Computed values

crystal & space group & functional & remark & effective mass of electrons [m_e] \\
\hline
MgRuCl6 & P-31m & r2SCAN+rVV10 & - & 5.10 \\
Ca3V2Si4O14 & C2/c & r2SCAN+U & - & 13.00 \\
LiNbO3-type magnesium titanate & - & HLE17 & doubtful & 2.15 \\
KLaIn2I5Cl & P1 & DFT (LDA) & doubtful & 1.66 \\
Ac2HfN2Se2 & I4/mmm & DFT-r2SCAN & - & 0.36 \\
NaCa2SbO & P4/mmm & HSE06 with spin-orbit coupling where it matters, over all directions & - & 0.21 \\
Li(NH3)I & Cmc21 & r2SCAN+rVV10 & - & 0.40 \\
TlCuBrI & P3m1 & DFT-PBEsol & - & 0.48 \\